First-principles data

yttrium oxyselenide (P$\bar{3}$m1, trigonal), at 600 K by r2SCAN meta-GGA → single-grain lattice thermal conductivity κ$_l$ (a axis, 100 nm grain) 5.6 W/(m K), grain-interior phonon thermal conductivity parallel to b at 100 nm grain size 5.6 W/(m K), grain-interior phonon thermal conductivity parallel to c at 100 nm grain size 4.8 W/(m K)
GaBAs$_2$ (P$\bar{4}$m2, tetragonal) by r2SCAN meta-GGA → B$_0$ 98 GPa
tin niobate (R3m, rhombohedral), at 300 K by r2SCAN meta-GGA → lattice thermal conductivity 1.1 W/(m K), lattice thermal conductivity κ$_l$ in the absence of isotopic disorder 1.1 W/(m K), κ$_L$ at 100 nm grain size 1.1 W/(m K), lattice contribution to the thermal diffusivity 0.48 mm²/s, isochoric heat capacity per unit volume 2.33 MJ/(m³ K), heat-capacity-weighted anharmonic linewidth (% of frequency) 7.0
YSiAsO6 (P312) by DD-r2SCANH with spin-orbit coupling → computed band gap 7.9 eV